Simulation summary

## ordered Hf0.5Zr0.5N [P-6m2], P3m1 before relaxation
r2SCAN results
density: 10.48 g/cm^3
mean distance to the closest neighbouring atom: 2.269 Å
lattice parameter a: 3.159 Å
unit-cell parameter c: 5.454 Å
shortest interatomic distance involving Zr: 2.294 Å

## ZrAu5Ag2 [I4/mmm]
r2SCAN results
remark: doubtful: two programs disagree under PBEsol
n(589 nm): 2.884
k at 589 nm: 3.484
n(193 nm): 1.241

## Hf4GaC2P [P-6m2]
r2SCAN results
EFG tensor eigenvalue V_zz for P: 0.00 ×10²¹ V/m²

## DyNiBi [F-43m], calculated at 300 K
r2SCAN results
median MFP of heat-carrying phonons: 33 nm
median group speed of heat-conducting phonon modes: 2.0 km/s
median relaxation time of heat-carrying phonons: 16 ps

## CaFeSn(PO4)3 [R3c]
r²SCAN+U results
square root of the per-axis mean-square displacement (MSD) of Ca at 298 K: 0.104 Å
square root of the per-axis mean-square displacement (MSD) of Fe at 298 K: 0.072 Å
square root of the per-axis mean-square displacement (MSD) of Sn at 298 K: 0.065 Å
square root of the per-axis mean-square displacement (MSD) of P at 298 K: 0.067 Å
square root of the per-axis mean-square displacement (MSD) of O at 298 K: 0.110 Å

## copper(II) fluoride [Cmce], in the AuF2 lattice
rVV10 results
total magnetic moment per atom: 0.19 μB per atom

## MgCd3Hg2Te6 [P3m1]
r²SCAN+D3(BJ)-ATM+SOC results
ΔE_f: -0.50 eV/atom

## KAlTe2 [I4/mcm]
r2SCAN results
incompressibility: 21 GPa

## NiPtCuGa [Pmmm]
r2SCAN results
NN Ni–Ga separation: 2.60 Å
NN Pt–Cu separation: 2.60 Å

## SrHoAgTe3 [P21/m]
r²SCAN+rVV10 results
remark: 4f levels left out
computed band gap: 0.87 eV

## Cs2SeI4 [I4/mmm]
r2SCAN results
cell volume per atom: 52.8 Å³ per atom

## GdB2C2 [P4/mbm]
r2SCAN results
absorptive part of the interband relative permittivity at 0.5 eV: 44
absorptive part of the interband relative permittivity at 0.75 eV: 15
absorptive part of the interband relative permittivity at 1 eV: 5.0
absorptive part of the interband relative permittivity at 1.25 eV: 2.9
absorptive part of the interband relative permittivity at 1.5 eV: 3.6
absorptive part of the interband relative permittivity at 2 eV: 5.3

## C10H8Cl2N2S2Si [P-1]
r²SCAN+rVV10 results
cell volume per atom: 12.3 Å³ per atom

## Ac3MgIr [Imm2]
r²SCAN+rVV10 results
Wulff shape elongation: 1.02
flatness of the equilibrium crystal shape: 1
fraction of the Wulff shape covered by the predominant {hkl} family: 20 %
average surface energy of the equilibrium crystal shape: 0.86 J m⁻²
E_f of a 5 nm nanoparticle: -0.169 eV/atom
Wadell sphericity of the Wulff polyhedron: 0.97

## Na2Zn2GeSn [P-6m2]
LDA results
mean density of states in a window of roughly ±0.2 eV centred on E_F: 0.278 states/eV per atom

## Co2IrPd [P4/mmm]
r2SCAN results
Co 3d contribution to N(E_F) in states per eV per Co atom: 0.84
Ir 5d contribution to N(E_F) in states per eV per Ir atom: 0.58
Pd 4d contribution to N(E_F) in states per eV per Pd atom: 0.35

## Y3MgAgAu2Al2 [Amm2]
r2SCAN results
intraband plasma frequency: 3.76 eV
rms band velocity at the Fermi level: 4.60 ×10⁵ m/s
ρλ: 17.6 ×10⁻¹⁶ Ω m²
ω_p,min: 2.40 eV
ω_p,max: 5.43 eV
ρλ product along the best axis: 8.83 ×10⁻¹⁶ Ω m²

## ErAs contact to AlAs(110)
r²SCAN with HSE06 band edges results
remark: this method failed a lab check: a barrier's change between two contacts on one III–V crystal; this method failed a lab check: a barrier's change between two nitrides or other such compounds on Si or Ge; 4f levels left out
Φ_Bn: 1.09 eV
Φ_Bp: 0.904 eV

## In3PSe2S [Cm]
r²SCAN+rVV10 results
total magnetic moment per atom: 0.00 μB per atom

## LiCrTc2O6 [R3]
r²SCAN+U results
density: 5.65 g/cm^3
energy above the lowest-energy combination of other phases: 41 meV/atom

## SrHfSi2O7 [C2]
r2SCAN results
remark: signs depend on the cell's orientation
r41: 2.07 pm/V
r43: -1.59 pm/V
r32: -1.33 pm/V
r22: 0.93 pm/V
r52: 0.79 pm/V
r63: 0.61 pm/V

## SrMg2Si [P4/nmm]
r2SCAN results
unscreened free-electron (Drude) plasma energy: 2.97 eV
lowest bare plasma energy over all polarisations: 0.83 eV
lowest plasmon energy: 11.84 eV
interband threshold energy E_ib: 0.35 eV
solar absorptance of an opaque sample: 49 %
luminous transmittance of a 10 nm thick film: 16 %

## BeSnPBi [Cc]
PET-OMAD-S (machine-learned potential) results
remark: without LO-TO splitting
top zone-centre optical mode: 616 cm⁻¹

## BaZrWO6 [P312]
r²SCAN+rVV10 results
CBM effective mass: 2.30 m₀